Simulation summary

Task: estimate the DFT-HSE06 result for monoclinic InAl3SbAs3 (space group Pm).
Answer: volume of the unit cell (8 atoms) 206.0 Å³

Q: What does DFT-PBE give for rhombohedral La2AlGaO6 (space group R-3)?
A: The cell volume (hexagonal axes, 30 atoms) is 349.8 Å³ and the volume per atom is 11.66 Å³.

Task: estimate the PET-OMat-S (machine-learned potential) result for Cu3Ni (space group R-3m).
Answer: conventional cell volume (hexagonal axes, 12 atoms) 138.3 Å³

Q: What does DFT-PBEsol give for trigonal GeSi11 (space group P3m1)?
A: The conventional cell volume is 242.9 Å³ and the number of formula units Z is 1.

Task: estimate the DFT-r2SCAN result for CaNpZr2O8 (space group Cmmm).
Answer: unit-cell volume 328.6 Å³, number of formula units Z 2 and volume per atom 13.69 Å³

Task: estimate the MACE-MPA-0 (machine-learned potential) result for monoclinic La2Ba2S3OCl2 (space group Pm).
Answer: volume of the unit cell 339.0 Å³ and number of formula units Z 1

Q: What does r2SCAN+rVV10 give for orthorhombic Ta2NiTe5 (space group Cmcm)?
A: The volume of the unit cell (32 atoms) is 860.2 Å³.

Task: estimate the DFT-PBEsol result for tetragonal CeIr2Sn2 (space group P4/nmm).
Answer: volume of the conventional unit cell 209.6 Å³ and number of formula units Z 2

Task: estimate the LAK result for fluorite-type germanium dioxide.
Answer: conventional cell volume 109.0 Å³, number of formula units Z 4 and volume per atom 9.081 Å³

Task: estimate the DFT-r2SCAN result for tetragonal La5Al2Sn (space group I4/mcm).
Answer: volume of the conventional unit cell 1023 Å³, number of atoms in the cell 32 and volume per atom 31.96 Å³

Task: estimate the PBEsol+D3(BJ) result for trigonal Ga4P3As (space group P3m1).
Answer: unit cell volume (8 atoms) 161.2 Å³ and volume per atom 20.14 Å³

Q: What does SevenNet-0 (machine-learned potential) give for orthorhombic VRh2 (space group Cmcm)?
A: The unit cell volume is 166.0 Å³ and the number of atoms in the cell is 12.

Q: What does MACE-MPA-0 (machine-learned potential) give for 2H-silver aluminate?
A: The cell volume is 92.15 Å³ and the number of atoms in the cell is 8.

Q: What does PET-OMat-S (machine-learned potential) give for monoclinic Hf2TiN3 (space group P2/m)?
A: The volume of the conventional unit cell (12 atoms) is 132.9 Å³ and the volume per atom is 11.08 Å³.

Task: estimate the DFT-r2SCAN result for tetragonal Pt2CoGa (space group I4/mmm).
Answer: unit cell volume (Z = 2) 111.6 Å³

Q: What does HSEsol give for trirutile cobalt antimonate?
A: The cell volume V is 197.5 Å³ and the number of atoms in the cell is 18.

Q: What does DFT-r2SCAN give for monoclinic aluminum phosphate (space group C2)?
A: The unit cell volume is 621.7 Å³ and the number of formula units Z is 6.

Task: estimate the CHGNet 0.3.0 (machine-learned potential) result for fcc molybdenum.
Answer: unit-cell volume (4 atoms) 64.66 Å³

Task: estimate the DFT-r2SCAN result for trigonal TlLiIrCl6 (space group P312).
Answer: cell volume (9 atoms) 223.5 Å³ and volume per atom 24.83 Å³

Q: What does DFT-r2SCAN give for monoclinic Na3TlF6 (space group C2/m)?
A: The volume of the unit cell is 310.2 Å³, the number of atoms in the cell is 20 and the volume per atom is 15.51 Å³.

Task: estimate the r2SCAN+rVV10 result for triclinic molybdenum oxytetrachloride (space group P-1).
Answer: conventional cell volume 279.4 Å³, number of atoms in the cell 12 and volume per atom 23.28 Å³

Task: estimate the PET-MAD-S 1.6 (machine-learned potential) result for rhombohedral GaAlBi2 (space group R3m).
Answer: volume of the conventional unit cell (hexagonal axes) 387.3 Å³ and number of atoms in the cell 12

Task: estimate the DFT-r2SCAN result for monoclinic Li2CoN (space group P2_1/c).
Answer: volume of the conventional unit cell (Z = 4) 173.1 Å³

Task: estimate the SevenNet-l3i5 (machine-learned potential) result for Y3Zn2Ga (space group C2/m).
Answer: volume of the conventional unit cell 275.8 Å³, number of formula units Z 2 and volume per atom 22.99 Å³

Task: estimate the DFT-r2SCAN result for monoclinic TaW3B4 (space group Pm).
Answer: unit cell volume 84.32 Å³ and number of formula units Z 1

Task: estimate the DFT (LDA) result for tetragonal stannous fluoride (space group P4_2/mnm).
Answer: volume of the unit cell 106.9 Å³ and number of formula units Z 2

Q: What does DFT-r2SCAN give for tetragonal Ti4NbIn3 (space group I4/mmm)?
A: The unit cell volume is 295.0 Å³ and the number of atoms in the cell is 16.

Task: estimate the r2SCAN+rVV10 result for trigonal Ti13Se8S18 (space group P-3).
Answer: volume of the unit cell 788.2 Å³ and number of formula units Z 1

Task: estimate the DFT-HSE06 result for orthorhombic Cs2TeS2 (space group Cmc2_1).
Answer: volume of the conventional unit cell 760.3 Å³ and number of formula units Z 4

Q: What does DFT-r2SCAN give for Ba2(SeO3)(SeO4) (space group P-1)?
A: The unit cell volume is 385.0 Å³ and the number of formula units Z is 2.

Task: estimate the DFT-r2SCAN result for tetragonal Pt4SiH2 (space group P4/mmm).
Answer: cell volume 86.10 Å³ and number of atoms in the cell 7

Q: What does DFT-PBEsol give for Pb4Sn2Te3Se3 (space group C2/m)?
A: The conventional cell volume is 721.7 Å³, the number of formula units Z is 2 and the volume per atom is 30.07 Å³.